Calculated properties

Ba8Sb5S (I-4)
functional: r²SCAN+rVV10
DOS(E_F) (with SOC): 0.44 per eV per atom

CePtAl2 (Cmcm)
functional: DFT-r2SCAN
DOS(E_F) (with SOC): 0.67 per eV per atom

Ba3PtIn (C2/m)
functional: DFT-r2SCAN
DOS(E_F) (with SOC): 0.70 per eV per atom

Nb2CSb2 (R-3m)
functional: r²SCAN+rVV10
DOS(E_F) (with SOC): 0.45 per eV per atom

Th5Fe19P12 (C2/m)
functional: DFT-r2SCAN
DOS(E_F) (with SOC): 0.41 per eV per atom

SbN2Te2 (C2/m)
functional: r²SCAN+rVV10
DOS(E_F) (with SOC): 0.39 per eV per atom

CaSn2Ge (P4/mmm)
functional: DFT-r2SCAN
DOS(E_F) (with SOC): 0.29 per eV per atom

Pt8Al21 (I41/a)
functional: DFT-r2SCAN
DOS(E_F) (with SOC): 0.20 per eV per atom
E_coh (SOC): 4.83 eV atom⁻¹

LiAcPd2Ge2 (P-3m1)
functional: DFT-r2SCAN
DOS(E_F) (with SOC): 0.39 per eV per atom

Sr3Au4P2 (C2/m)
functional: DFT-r2SCAN
DOS(E_F) (with SOC): 0.18 per eV per atom

Mn2AgAu8 (C2/m)
functional: DFT-r2SCAN
DOS(E_F) (with SOC): 0.32 per eV per atom

La2PtZn (P21/m)
functional: DFT-r2SCAN
DOS(E_F) (with SOC): 0.69 per eV per atom
E_coh (SOC): 4.36 eV atom⁻¹

Cr4GeTe8 (F-43m)
functional: r²SCAN+rVV10
DOS(E_F) (with SOC): 0.20 per eV per atom

K2MnSb2Se6 (C2/m)
functional: r²SCAN+rVV10
DOS(E_F) (with SOC): 0.46 per eV per atom

Sr2Ag6Sn (P-3m1)
functional: DFT-r2SCAN
DOS(E_F) (with SOC): 0.39 per eV per atom

Ba2Au2Sn (Immm)
functional: DFT-r2SCAN
DOS(E_F) (with SOC): 0.28 per eV per atom